Crystal; Space group; Method; Formation energy per atom [eV/atom]; observed
Tl3BiO3; Cm; r2SCAN+rVV10; -0.8; -
α-VNaO3; -; PBE; -2.3; formation enthalpy = -1145 kJ/mol (monoclinic, 298 K)